{"compound": "NbMo7", "space_group": "C2/m", "method": "MACE-MPA-0 (machine-learned potential)", "unit cell volume [Å³]": 256.0, "number of atoms in the cell": 16}
{"compound": "monoclinic RuSi15B8P8", "space_group": "C2, no. 5", "method": "r2SCAN meta-GGA", "unit cell volume [Å³]": 972.2, "number of formula units Z": 2}
{"compound": "TbPt7Ge2", "space_group": "I4/mmm", "method": "r2SCAN meta-GGA", "unit cell volume [Å³]": 338.8, "number of formula units Z": 2}
{"compound": "tetragonal EuCuOSe", "space_group": "P4/nmm, no. 129", "method": "PET-OMat-S (machine-learned potential)", "unit cell volume [Å³]": 144.8, "number of formula units Z": 2}
{"compound": "rhombohedral ZrNb3Co", "space_group": "R3m, no. 160", "method": "GGA-PBEsol", "unit cell volume (hexagonal axes, Z = 3) [Å³]": 248.1, "volume per atom [Å³]": 16.54}
{"compound": "cubic ScAu4Sn", "space_group": "F-43m, no. 216", "method": "optB88-vdW", "unit cell volume [Å³]": 497.5, "number of atoms in the cell": 24, "volume per atom [Å³]": 20.73}
{"compound": "GeSiO4", "space_group": "C2", "method": "GGA-PBEsol", "unit cell volume [Å³]": 378.5, "number of formula units Z": 4}
{"compound": "monoclinic CsReCl2F6", "space_group": "P21/c, no. 14", "method": "r2SCAN meta-GGA", "unit cell volume [Å³]": 421.4, "number of formula units Z": 2}